Calculated properties

Task: estimate the MACE-MPA-0 (machine-learned potential) result for TiCo2 (Pnma).
Answer: conventional cell volume 145.8 Å³, number of atoms in the cell 12 and volume per atom 12.15 Å³

Task: estimate the DFT (r2SCAN) result for Ti3Co2In3 (P-62m).
Answer: unit cell volume (8 atoms) 131.2 Å³

Task: estimate the r2SCAN-L result for NaIH6 (R-3m).
Answer: unit cell volume (hexagonal axes, 24 atoms) 435.2 Å³

Task: estimate the DFT (PBEsol) result for PbHfO3 (Amm2).
Answer: unit cell volume (10 atoms) 141.8 Å³

Task: estimate the MACE-MPA-0 (machine-learned potential) result for Mo3CoB3 (Cmcm).
Answer: conventional cell volume (Z = 4) 287.7 Å³ and volume per atom 10.28 Å³

Q: What does hybrid DFT (HSE06) give for Ba2LaZrO6 (C2/m)?
A: The cell volume is 335.4 Å³ and the number of atoms in the cell is 20.

Task: estimate the WC result for Na2TcF6 (P-3m1).
Answer: unit cell volume (9 atoms) 113.7 Å³

Task: estimate the hybrid DFT (HSE06) result for Rb2Zn2BeSe4 (Ibam).
Answer: unit cell volume (Z = 4) 935.3 Å³ and volume per atom 25.98 Å³

Task: estimate the DFT (r2SCAN) result for TiFe7 (Pmmm).
Answer: cell volume (Z = 1) 96.88 Å³

Task: estimate the SevenNet-l3i5 (machine-learned potential) result for Mg6SSe5 (R3).
Answer: unit cell volume (hexagonal axes, Z = 3) 946.7 Å³

Task: estimate the rev-vdW-DF2 result for rhombohedral MoS2.
Answer: volume of the conventional unit cell (hexagonal axes, 9 atoms) 160.6 Å³

Task: estimate the DFT (PBEsol) result for CdHg4ZnSe3Te3 (Cm).
Answer: unit-cell volume 731.7 Å³, number of atoms in the cell 24 and volume per atom 30.49 Å³